First-principles data

Calculations on holes in chalcopyrite silver indium ditelluride with r2SCAN+SOC (remark: The undoped crystal's own electrons and holes change the coefficient by 10 μV/K or more up to 10¹⁸ per cm³ at 600 K and up to 10¹⁹ at 900 K, and the second set's often at heavier doping and lower temperature too. Those values, of which some even have their sign reversed, hang on the gap, and on giving electrons and holes the same relaxation time. r2SCAN usually makes a gap too narrow. HSE06 gives these bands a gap of 0.79 eV) yield a Seebeck coefficient (1e+18 cm⁻³ doping, 300 K) of 416 μV/K, a Seebeck coefficient (1e+19 cm⁻³ doping, 300 K) of 237 μV/K, a Seebeck coefficient (1e+20 cm⁻³ doping, 300 K) of 100 μV/K and a Seebeck coefficient (1e+21 cm⁻³ doping, 300 K) of 30 μV/K.
Calculations on holes in Na2O2 [P-62m] with r2SCAN+SOC yield a Seebeck coefficient (1e+18 cm⁻³ doping, 300 K) of 715 μV/K, a Seebeck coefficient (1e+19 cm⁻³ doping, 300 K) of 517 μV/K, a Seebeck coefficient (1e+20 cm⁻³ doping, 300 K) of 321 μV/K and a Seebeck coefficient (1e+21 cm⁻³ doping, 300 K) of 140 μV/K.
With r2SCAN+SOC, we obtain for electrons in ZnTe [P63mc] a Seebeck coefficient (1e+18 cm⁻³ doping, 300 K) of -220 μV/K, a Seebeck coefficient (1e+19 cm⁻³ doping, 300 K) of -78 μV/K and a Seebeck coefficient (1e+20 cm⁻³ doping, 300 K) of -60 μV/K.
With HSE06, we obtain for conduction-band electrons in NaCl-type terbium monophosphide a Seebeck coefficient (1e+18 cm⁻³ doping, 300 K) of -5 μV/K, a Seebeck coefficient (1e+19 cm⁻³ doping, 300 K) of -5 μV/K, a Seebeck coefficient (1e+20 cm⁻³ doping, 300 K) of -6 μV/K and a Seebeck coefficient (1e+21 cm⁻³ doping, 300 K) of -16 μV/K.
With HSE06+SOC, we obtain for holes in AuTe₂Cl [Cmcm] a Seebeck coefficient (1e+20 cm⁻³ doping, 300 K) of 22 μV/K.
With r2SCAN+SOC, we obtain for holes in Sn₂RbCl₅ [I4/mcm] a Seebeck coefficient (1e+18 cm⁻³ doping, 300 K) of 663 μV/K, a Seebeck coefficient (1e+19 cm⁻³ doping, 300 K) of 465 μV/K, a Seebeck coefficient (1e+20 cm⁻³ doping, 300 K) of 267 μV/K and a Seebeck coefficient (1e+21 cm⁻³ doping, 300 K) of 80 μV/K.
With HSE06+SOC, we obtain for conduction-band electrons in strontium niobium oxynitride [Ima2] a Seebeck coefficient (1e+18 cm⁻³ doping, 300 K) of -424 μV/K, a Seebeck coefficient (1e+19 cm⁻³ doping, 300 K) of -232 μV/K, a Seebeck coefficient (1e+20 cm⁻³ doping, 300 K) of -84 μV/K and a Seebeck coefficient (1e+21 cm⁻³ doping, 300 K) of -49 μV/K.
With HSE06+SOC, we obtain for conduction-band electrons in smirnite (Bi₂O₅Te) a Seebeck coefficient (1e+18 cm⁻³ doping, 300 K) of -490 μV/K, a Seebeck coefficient (1e+19 cm⁻³ doping, 300 K) of -294 μV/K, a Seebeck coefficient (1e+20 cm⁻³ doping, 300 K) of -118 μV/K and a Seebeck coefficient (1e+21 cm⁻³ doping, 300 K) of -5 μV/K.
Calculations on holes in YSF [P63/mmc] with HSE06+SOC yield a Seebeck coefficient (1e+18 cm⁻³ doping, 300 K) of 497 μV/K, a Seebeck coefficient (1e+19 cm⁻³ doping, 300 K) of 305 μV/K, a Seebeck coefficient (1e+20 cm⁻³ doping, 300 K) of 155 μV/K and a Seebeck coefficient (1e+21 cm⁻³ doping, 300 K) of 46 μV/K.
With HSE06+SOC, we obtain for conduction-band electrons in SnAg₂GeS₄ [Pmn2₁] a Seebeck coefficient (1e+18 cm⁻³ doping, 300 K) of -524 μV/K, a Seebeck coefficient (1e+19 cm⁻³ doping, 300 K) of -330 μV/K, a Seebeck coefficient (1e+20 cm⁻³ doping, 300 K) of -167 μV/K and a Seebeck coefficient (1e+21 cm⁻³ doping, 300 K) of -77 μV/K.